Computed values

Task: estimate the GGA-PBEsol result for InAlO3 (Imma).
Answer: cell volume V 201.2 Å³ and number of formula units Z 4

Q: What does r²SCAN give for ordered Zr2In0.5Al0.5 (P-6m2)?
A: The conventional cell volume is 129.0 Å³ and the number of atoms in the cell is 6.

Q: What does rSCAN give for Sc3BPb (Pm-3m)?
A: The unit cell volume is 102.3 Å³ and the number of atoms in the cell is 5.

Q: What does r²SCAN give for Sr3PtIn3Sn2 (P-62m)?
A: The conventional cell volume is 250.3 Å³ and the number of formula units Z is 1.

Task: estimate the r²SCAN result for U3O8 (P-62m).
Answer: cell volume (Z = 1) 165.8 Å³ and volume per atom 15.07 Å³

Q: What does r²SCAN give for Ga3AlAsSb3 (Pmm2)?
A: The unit-cell volume is 218.4 Å³ and the number of formula units Z is 1.

Q: What does r²SCAN give for W2N3 (P6_3/mcm)?
A: The unit cell volume is 215.6 Å³, the number of atoms in the cell is 20 and the volume per atom is 10.78 Å³.

Task: estimate the LDA result for NbRuPtCu (Pmmm).
Answer: volume of the conventional unit cell (4 atoms) 55.33 Å³

Q: What does PBE0 give for Sr2CaWO6 (P21/c)?
A: The volume of the unit cell (20 atoms) is 276.6 Å³ and the volume per atom is 13.83 Å³.

Task: estimate the CHGNet 0.3.0 (machine-learned potential) result for hcp Ni (P6_3/mmc).
Answer: unit cell volume (2 atoms) 21.47 Å³

Task: estimate the r²SCAN result for RbNa2CuCl4 (Cmcm).
Answer: unit cell volume 775.7 Å³ and number of formula units Z 4

Q: What does r²SCAN+U+rVV10 give for PbFe7(SO4)8(OH)7·H2O (P1)?
A: The cell volume V is 694.2 Å³, the number of atoms in the cell is 65 and the volume per atom is 10.68 Å³.